Computed values

Crystal; Space group; Theory; Result
Co7CuAg2; #38; PET-OMat-S (machine-learned potential); "conventional cell volume 252.5 Å³; number of formula units Z 2"
Sc2InB2N5; Immm; PET-MAD-S 1.6 (machine-learned potential); "unit cell volume 201.4 Å³; number of formula units Z 2"